Computed values

According to PBEsol+DMFT, HfCoZnIn (Imm2, #44) has an electronic specific-heat coefficient γ of 3.192 mJ/(mol K²).
According to PBEsol+DMFT, NbSi2 (Cmcm, #63) has an electronic specific-heat coefficient γ of 3.201 mJ/(mol K²). In experiments on NbSi2 (P6222), the Sommerfeld coefficient is 3.45 mJ/(mol K²) (low-temperature specific heat).